| Compound | Symmetry | Case | Method | Remark | Result |
|---|---|---|---|---|---|
| tetragonal PbTiO$_3$(100) on a tetragonal AlInAs$_2$(100) [zincblende (110)] substrate | - | - | r2SCAN+rVV10 with HSE06 band edges | - | VBO (PbTiO$_3$ − AlInAs$_2$) -2.11 eV; CBO (PbTiO$_3$ − AlInAs$_2$) -0.652 eV |
| Tl$_3$Y$_3$SnS$_8$ | R-3m | - | r2SCAN+rVV10 | - | ab-plane hole mass 0.90 m₀; effective hole mass along the crystallographic c axis 0.23 m₀ |
| Ba$_3$Gd$_4$O$_9$ | R32 | - | r2SCAN meta-GGA | - | net magnetization 0.0 μB/atom |
| MgHgO$_2$ | R-3m | electrons | HSE06+SOC | - | Seebeck coefficient S at T = 300 K and doping concentration 1e+18 cm⁻³ -570 μV K⁻¹; Seebeck coefficient S at T = 300 K and doping concentration 1e+19 cm⁻³ -372 μV K⁻¹; Seebeck coefficient S at T = 300 K and doping concentration 1e+20 cm⁻³ -181 μV K⁻¹; Seebeck coefficient S at T = 300 K and doping concentration 1e+21 cm⁻³ -45 μV K⁻¹ |
| Na$_2$SrPuBr$_8$ | P2/m | - | r2SCAN+U | - | μ_Pu 4.06 μB |
| NbVO$_4$ | P2$_1$/c | - | r2SCAN+U | - | elastic stiffness constant C$_{11}$ 338 GPa; elastic stiffness constant C$_{12}$ 165 GPa; elastic stiffness constant C$_{13}$ 158 GPa; elastic stiffness constant C$_{22}$ 307 GPa; elastic stiffness constant C$_{23}$ 166 GPa; elastic stiffness constant C$_{33}$ 353 GPa |
| TeSe3 | R-3c | - | HSE12 | - | volume per atom 24 A^3/atom |
| Nb$_2$NiTe$_4$ | P-3m1 | - | r2SCAN+rVV10 | - | volume per atom 23 A^3/atom |
| Sr$_6$MnN$_5$ | P6$_3$/mcm | - | r2SCAN meta-GGA | - | volume per atom 21 A^3/atom |
| AgTaO$_3$ | R-3c | interstitial H, chemical potentials set by the host's decomposition products | r2SCAN with HSE06 band edges | further charges may be stable | defect formation energy at the valence band maximum (q = +1) -0.81 eV; defect formation energy at the valence band maximum (q = -1) 5.81 eV |
| Mo$_2$SeS$_3$ | P3m1 | holes | HSE06+SOC | - | Seebeck coefficient S at T = 300 K and doping concentration 1e+18 cm⁻³ 461 μV K⁻¹; Seebeck coefficient S at T = 300 K and doping concentration 1e+19 cm⁻³ 266 μV K⁻¹; Seebeck coefficient S at T = 300 K and doping concentration 1e+20 cm⁻³ 98 μV K⁻¹; Seebeck coefficient S at T = 300 K and doping concentration 1e+21 cm⁻³ 33 μV K⁻¹ |
| HgZn$_3$O$_4$ | Pmn2$_1$ | - | r2SCAN meta-GGA | - | average on-site IFC (Hg) 105 N/m; average on-site IFC (Zn) 167 N/m; average on-site IFC (O) 177 N/m |